Simulation summary

Q: What does r2SCAN give for Y2Fe3Ir [P63/mmc]?
A: The real part of the dielectric function at 633 nm is -3.5 and the ε″(633 nm) is 19.